- hexagonal Ba₃GaN₃ in P6₃/m, hexagonal: r2SCAN absolute value of eQV_zz/h at the gallium nucleus 78.2 MHz, highest ν_NQR(Ga) 39.1 MHz, main component Vzz of the EFG tensor at N 3.80 ×10²¹ V/m², quadrupole asymmetry parameter for nitrogen 0.87, absolute value of eQV_zz/h at the nitrogen nucleus 1.88 MHz, highest ν_NQR(N) 1.82 MHz
- cubic TaSi₄N₇ in F4̄3m, cubic: r2SCAN ΔHf -1.08 eV per atom
- trigonal Zr₃Ir₂ in P3̄m1, trigonal: r2SCAN ρλ along the worst axis 15.9 ×10⁻¹⁶ Ω m²
- tetragonal HfTiMoNi in P4mm, tetragonal: r2SCAN electronic density of states N(EF) with SO coupling 0.80 per eV per atom
- tetragonal Y₂Pt₃CuGa₄ in P4̄m2, tetragonal: r2SCAN plasma frequency 4.80 eV, root-mean-square Fermi velocity 5.51 ×10⁵ m/s, interconnect figure of merit ρλ 12.5 ×10⁻¹⁶ Ω m², ωp,min 2.79 eV, highest plasma frequency ωp in any direction 5.53 eV, resistivity scaling figure of merit ρλ for the best axis 9.53 ×10⁻¹⁶ Ω m²
- Ta2VNi in P4/mmm: LDA average DOS within approximately ±0.2 eV of the Fermi level 1.083 states/eV per atom, average vF 3.158 10⁵ m/s
- Gd₀.₅La₁.₅CuO₄ in I4/mmm, tetragonal, disordered solid solution: HSE06 calculated band gap Eg 2.29 eV
- monoclinic C₉H₁₅GdO₁₂ in Cc, monoclinic: r2SCAN+rVV10 B/G 3.15, longitudinal sound velocity 4.95 km/s, transverse wave speed cT 2.34 km/s, Debye sound velocity vD 2.63 km/s, T_Debye 388 K, theoretical minimum κL 1.3 W m⁻¹ K⁻¹
- hexagonal Ca₂YZn₆ in P6/mmm, hexagonal: r2SCAN plasma frequency 5.12 eV, root-mean-square Fermi velocity 5.73 ×10⁵ m/s, interconnect figure of merit ρλ 11.8 ×10⁻¹⁶ Ω m², ωp,min 4.63 eV, highest plasma frequency ωp in any direction 5.99 eV, resistivity scaling figure of merit ρλ for the best axis 9.99 ×10⁻¹⁶ Ω m²
- skutterudite Co2Ge3S3 in R-3: r2SCAN ρ 5.60 g/cm^3, energy above the lowest-energy combination of other phases -73 meV atom⁻¹, energy of cohesion 4.14 eV per atom; vs measured: Co2Ge3S3 (R3): density 5.54 g/cm³ (directly measured density)
- triclinic CsPbInBr₅Cl in P1, triclinic, at 3 GPa: r2SCAN me* 0.68 m_0
- monoclinic Zn₂Sn₃O₈ in C2/m, monoclinic, p-type transport: HSE06+SOC absolute Seebeck coefficient S(T = 600 K) at doping level N = 1e+18 cm⁻³ 821 μV/K, absolute Seebeck coefficient S(T = 600 K) at doping level N = 1e+19 cm⁻³ 622 μV/K, absolute Seebeck coefficient S(T = 600 K) at doping level N = 1e+20 cm⁻³ 424 μV/K, absolute Seebeck coefficient S(T = 600 K) at doping level N = 1e+21 cm⁻³ 230 μV/K